Ni₂Pt₃O₈ (R-3m, no. 166); DFT (r2SCAN); density: 8.88 g/cm³; energy above competing phases: 66 meV/atom; cohesive energy: 4.51 eV/atom
LiMoN₂ (R3m, no. 160); r2SCAN+rVV10; density: 5.70 g/cm³; cohesive energy: 4.98 eV/atom; states at Fermi level: 0.59 per eV per atom